Compound & Space group & Method & Result \\
\hline
CuB4S5 & C2/m & r²SCAN & volume of the unit cell 596.0 Å³; number of formula units Z 4; volume per atom 14.90 Å³ \\
SbGaAs$_2$ & P$\bar{4}$m2, tetragonal & PET-OMat-S (machine-learned potential) & volume of the conventional unit cell (Z = 1) 116.1 Å³; volume per atom 29.04 Å³ \\
Ba2UCrO6 & Fm-3m & MACE-MPA-0 (machine-learned potential) & unit cell volume (Z = 4) 591.9 Å³ \\
scandium tantalum carbide ScTa$_5$C$_4$ & C2/m, monoclinic & r²SCAN & conventional cell volume (Z = 2) 261.6 Å³ \\
intermetallic Sr$_2$AgGa & R3m, rhombohedral & PBEsol & unit-cell volume (hexagonal axes) 412.9 Å³; number of atoms in the cell 12 \\
honeycomb lithium iridate & - & BLYP & conventional cell volume 230.4 Å³; number of atoms in the cell 24; volume per atom 9.600 Å³ \\
scandium indium nitride ScInN$_2$ & P4/nmm, tetragonal & r²SCAN & cell volume 96.72 Å³; number of atoms in the cell 8 \\
delafossite YCuO2 & R-3m & MACE-MPA-0 (machine-learned potential) & unit-cell volume (hexagonal axes) 191.0 Å³; number of atoms in the cell 12 \\